Ba1 Br6 Ni1 (space group R-3m)
functional: HSE06
conventional cell volume (hexagonal axes, Z = 3): 753.0 Å³

Cs3 Np1 Pb2 Se6 (space group C2/m)
functional: r2SCAN+rVV10
conventional cell volume (Z = 2): 812.9 Å³

CaGeO3 perovskite (space group Pnma)
functional: rigid-ion Morse (force field)
conventional cell volume: 209.5 Å³
number of formula units Z: 4

Cu2 In1 Sc2 (space group P4/mbm)
functional: r2SCAN
conventional cell volume: 179.0 Å³
number of atoms in the cell: 10
volume per atom: 17.90 Å³

Mg1 Mo2 Pt3 (space group P4/mmm)
functional: HSE06
conventional cell volume (Z = 1): 90.47 Å³

spinel CoGa2O4
functional: SevenNet-l3i5 (machine-learned potential)
remark: not the ground state
conventional cell volume (56 atoms): 604.5 Å³

MgTa2N4 (space group Cmcm)
functional: HSE06
conventional cell volume: 309.1 Å³
number of formula units Z: 4
volume per atom: 11.04 Å³

Co1 Ru1 Si2 Ti2 (space group R3m)
functional: HISS
conventional cell volume (hexagonal axes, Z = 3): 271.3 Å³
volume per atom: 15.07 Å³

Ir1 O5 Ta1 (space group P2/m)
functional: r2SCAN+rVV10
conventional cell volume (Z = 2): 164.1 Å³

Hf1 P2 Se6 (space group P4_2/m)
functional: r2SCAN+rVV10
conventional cell volume: 483.7 Å³
number of atoms in the cell: 18
volume per atom: 26.87 Å³

phenakite-type LiZnPO4
functional: r2SCAN
conventional cell volume (hexagonal axes): 1467 Å³
number of atoms in the cell: 126

Pb1 Te2 Zn1 (space group R-3m)
functional: PBEsol
conventional cell volume (hexagonal axes): 329.2 Å³
number of formula units Z: 3